At the r2SCAN+D3(BJ) level, Bi4SeTe5 (C2/m) shows a formation energy of -0.30 eV/atom. According to r2SCAN+rVV10, Ti2NiPtAl10 (I4/mmm, #139) has a formation energy of -0.51 eV/atom. According to r2SCAN+rVV10, a substitutionally disordered alloy of ZnSn(As1−xPx)2 (x = 0.896) (I-42d, #122) has a formation energy of -0.26 eV/atom. At the r2SCAN+rVV10 level, CdAl4Sb4S (I-4) shows a formation energy of -0.30 eV/atom. At the DFT-r2SCAN level, CaPtO3 (P6322, #182) shows a formation energy of -1.71 eV/atom. According to OFR2, TaPt (Amm2, #38) has a formation energy of -0.52 eV/atom. According to MACE-MPA-0+D3(BJ) (machine-learned potential), SnPt3S6Se2 (P3m1, #156) has a formation energy of -0.45 eV/atom. According to DFT-HSE06, Ba6ZrNb4O18 (R-3m) has a formation energy of -3.09 eV/atom.